First-principles data

Crystal  Symmetry  Theory  Result
BaSrNiCu  R3m  r2SCAN+rVV10  interband ε2 (0.5 eV) 34; interband ε2 (0.75 eV) 36; interband ε2 (1 eV) 22; interband ε2 (1.25 eV) 17; interband ε2 (1.5 eV) 14; interband ε2 (2 eV) 14
tetragonal Sc2La2Si2O  I4/mmm, No. 139  r2SCAN  interband ε2 (0.5 eV) 28; interband ε2 (0.75 eV) 16; interband ε2 (1 eV) 16; interband ε2 (1.25 eV) 17; interband ε2 (1.5 eV) 17; interband ε2 (2 eV) 14
Sc2Pt4InSi  Amm2  r2SCAN  interband ε2 (0.5 eV) 31; interband ε2 (0.75 eV) 22; interband ε2 (1 eV) 21; interband ε2 (1.25 eV) 27; interband ε2 (1.5 eV) 28; interband ε2 (2 eV) 19
cubic PdFe4W  F-43m, No. 216  r2SCAN  interband ε2 (3 eV) 21; interband ε2 (5 eV) 11
trigonal Al3Co4Ti2  P-3m1, No. 164  r2SCAN  interband ε2 (0.5 eV) 31; interband ε2 (0.75 eV) 23; interband ε2 (1 eV) 21; interband ε2 (1.25 eV) 20; interband ε2 (1.5 eV) 17; interband ε2 (2 eV) 19
tetragonal AuPdMg2  P4/mmm, No. 123  r2SCAN  interband ε2 (3 eV) 5.2; interband ε2 (5 eV) 2.7
triclinic GaSr  P-1, No. 2  r2SCAN  interband ε2 (0.5 eV) 32; interband ε2 (0.75 eV) 23; interband ε2 (1 eV) 20; interband ε2 (1.25 eV) 19; interband ε2 (1.5 eV) 21; interband ε2 (2 eV) 18
tetragonal Au2NiTa  P4mm, No. 99  r2SCAN  interband ε2 (3 eV) 15; interband ε2 (5 eV) 7.6